Nb4TiHf2C5 (C2/m) / r2SCAN meta-GGA / crystallographic density D_x 8.83 g/cc / energy relative to the most stable decomposition products 55 meV/atom / cohesive energy of the solid 7.54 eV atom⁻¹ / N(E_F) 0.38 per eV per atom
AgMg3Ba2 (R-3m) / r2SCAN meta-GGA / real part of the dielectric function at 633 nm -13 / Im(ε) at 633 nm 11